r2SCAN+rVV10 run on Ag₂In₂SiSe₆ (#9) finished: volumetric mass density = 5.58 g/cm³, energy relative to competing phases = -19 meV atom⁻¹, crystal binding energy relative to isolated atoms = 3.49 eV atom⁻¹; vs experimental value: density = 5.5941 g/cm³ (monoclinic, calculated from X-ray cell)
r2SCAN meta-GGA run on Ba₄In₂Te₂S₅ (#127), XPS In 3d signal, reference: indium, in space group 139 finished: EB referred to the valence-band maximum (VBM) = 443.92 eV, XPS binding energy shift = 0.02 eV, initial-state BE shift = -0.84 eV, screening contribution to the core-level shift = 0.87 eV
r2SCAN meta-GGA run on Ce2Np2N7 (Fd-3m) finished: conduction-band effective mass = 7.70 m_e
r2SCAN+U+rVV10 run on ZnMn₂Cl₆ (#15) finished: number of 3d electrons per zinc atom in filled states = 10, centre of gravity of the occupied Zn 3d states with respect to the top of the valence band = -5.36 eV, number of 3d electrons per manganese atom in filled states = 5.2, centre of gravity of the occupied Mn 3d states with respect to the top of the valence band = -2.93 eV, number of 3p electrons per chlorine atom in filled states = 5.6, centre of gravity of the occupied Cl 3p states with respect to the top of the valence band = -2.31 eV
MS-B86bl run on Pd₄Ag₃Te (#139), neutral Ag vacancy (14-fold site), 32 atoms per supercell finished: electronic density of states near the Fermi level (within about 0.4 eV) = 0.456 states/eV per atom
PET-MAD-S 1.6 (machine-learned potential) run on AgCuIn₂Se₄ (#82), at p = 4 GPa finished: volume = 25 Å^3/atom
r2SCAN meta-GGA run on BaPt (#63) finished: opaque-surface solar absorptance α_sol = 56 %, visible transmittance T_vis at a film thickness of 10 nm = 34 %, spectral width of the indefinite-permittivity range = 0.00 eV, mean ε2 over 800–2500 nm (interband only, no Drude term) = 15
PET-OMAD-S (machine-learned potential) run on lithium niobate-type magnesium titanium trioxide finished: G_VRH = 72.56 GPa, Young's modulus (Voigt–Reuss–Hill average) = 190.1 GPa, C11 = 298.9 GPa, C12 = 124.7 GPa, C13 = 110.4 GPa, C33 = 227.3 GPa